{"compound": "hexagonal close-packed ruthenium", "method": "PBE", "unit cell volume [Å³]": 27.56, "number of atoms in the cell": 2}
{"compound": "famatinite-type Ga3AlAs4", "method": "MACE-MPA-0 (machine-learned potential)", "unit cell volume [Å³]": 377.3, "number of formula units Z": 2}
{"compound": "La2FeIrO6", "space_group": "P21/c, #14", "method": "r2SCAN+U", "unit cell volume (20 atoms) [Å³]": 249.2, "volume per atom [Å³]": 12.46}
{"compound": "CsCu3Au6", "space_group": "Cmmm, #65", "method": "PBE", "unit cell volume [Å³]": 476.0, "number of atoms in the cell": 20, "volume per atom [Å³]": 23.80}
{"compound": "Ba5Pd6", "space_group": "Cmmm, #65", "method": "r2SCAN", "unit cell volume [Å³]": 644.4, "number of formula units Z": 2, "volume per atom [Å³]": 29.29}
{"compound": "Ni2CuSn", "space_group": "P63/mmc, #194", "method": "PET-OMat-S (machine-learned potential)", "unit cell volume (8 atoms) [Å³]": 113.9}
{"compound": "rocksalt calcium telluride", "space_group": "Fm-3m, #225", "method": "MACE-MPA-0+D3(BJ) (machine-learned potential)", "unit cell volume [Å³]": 248.9, "number of formula units Z": 4, "volume per atom [Å³]": 31.11}
{"compound": "RbBi3O4Br2", "space_group": "Amm2, #38", "method": "r2SCANh", "unit cell volume [Å³]": 433.8, "number of atoms in the cell": 20}
{"compound": "Ru4AuAl5", "space_group": "P4/mmm, #123", "method": "r2SCAN", "unit cell volume [Å³]": 137.4, "number of formula units Z": 1, "volume per atom [Å³]": 13.74}
{"compound": "Ag2ZnSiS2Se2", "space_group": "P1, #1", "method": "HSE06", "unit cell volume (8 atoms) [Å³]": 180.8}
{"compound": "In4PAsSb2", "space_group": "I-4, #82", "method": "PET-MAD-S 1.6 (machine-learned potential)", "unit cell volume (16 atoms) [Å³]": 491.3}
{"compound": "In5GaAl2N2P6", "space_group": "Cm, #8", "method": "r2SCAN", "unit cell volume [Å³]": 672.4, "number of formula units Z": 2}
{"compound": "Pd2AgSn2", "space_group": "P3m1, #156", "method": "PBEsol", "unit cell volume (5 atoms) [Å³]": 95.30}
{"compound": "ZrGaAl", "space_group": "Pmma, #51", "method": "HISS", "unit cell volume (6 atoms) [Å³]": 106.5, "volume per atom [Å³]": 17.75}
{"compound": "ZrTiTa12", "space_group": "R-3, #148", "method": "PBEsol", "unit cell volume (hexagonal axes) [Å³]": 749.2, "number of formula units Z": 3}
{"compound": "lithium hexafluoroaluminate (Li3AlF6)", "space_group": "Pm-3n, #223", "method": "r2SCAN0", "unit cell volume (Z = 2) [Å³]": 214.2, "volume per atom [Å³]": 10.71}